hexagonal TiAg3 intermetallic in P63/mmc, (0001) plane strained biaxially by +1%; PBEsol+DMFT; electronic heat capacity coefficient γ 20.252 mJ/(mol K²)
cubic niobium cobalt carbide Nb3CoC4 in Pm-3m; PBEsol+DMFT; electronic heat capacity coefficient γ 12.224 mJ/(mol K²)
tetragonal Pt5Rh intermetallic in P4/mmm; PBEsol+DMFT; electronic heat capacity coefficient γ 29.988 mJ/(mol K²)
tetragonal iron digermanide (FeGe2) in P42/mnm; PBEsol+DMFT; electronic heat capacity coefficient γ 0.579 mJ/(mol K²)